According to r2SCAN+rVV10, RbNaZn2P2 (P-3m1) has a volume of the unit cell of 134.7 Å³ and a number of formula units Z of 1.

According to DFT (r2SCAN), TlCdSbBr6 (P312) has a volume of the unit cell (Z = 1) of 326.1 Å³ and a volume per atom of 36.23 Å³.

At the hybrid DFT (HSE06) level, MgAu2Se4 (I41/a) shows a volume of the unit cell of 622.0 Å³ and a number of atoms in the cell of 28.

According to PBE+D4, rock-salt BaTe has a volume of the unit cell of 341.5 Å³ and a number of atoms in the cell of 8.

According to r2SCAN+rVV10, Bi2PdGeSb2O12 (P312) has a volume of the unit cell of 231.1 Å³, a number of atoms in the cell of 18 and a volume per atom of 12.84 Å³.

At the DFT (r2SCAN) level, SnGe (P21) shows a volume of the unit cell (12 atoms) of 311.4 Å³.

At the DFT (r2SCAN) level, Cs2Cu2TiSe4 (P42/mcm) shows a volume of the unit cell (Z = 2) of 497.3 Å³.

According to DFT (PBEsol), VGaO3 (R-3) has a volume of the unit cell (hexagonal axes) of 294.5 Å³ and a number of formula units Z of 6.

At the DFT (r2SCAN) level, BaGa (I4/mmm) shows a volume of the unit cell (Z = 8) of 514.0 Å³ and a volume per atom of 32.13 Å³.

At the optB86b-vdW level, MgB4 (Pnma) shows a volume of the unit cell of 178.6 Å³ and a number of formula units Z of 4.

At the r2SCAN+U+rVV10 level, K2AgFeCl6 (P21/c) shows a volume of the unit cell of 489.0 Å³ and a number of atoms in the cell of 20.

According to DFT (PBEsol), Ga4BiAs2Sb (Pmm2) has a volume of the unit cell of 209.8 Å³ and a number of atoms in the cell of 8.